Compound & Space group & Method & Result \\
\hline
Ni$_5$Pr & P6/mmm, #191 & optB88-vdW & conventional cell volume 85.02 Å³; number of formula units Z 1 \\
Hg$_6$S$_3$SeTe$_2$ & C2/m, #12 & PET-OMat-S (machine-learned potential) & unit-cell volume 603.8 Å³; number of formula units Z 2; volume per atom 25.16 Å³ \\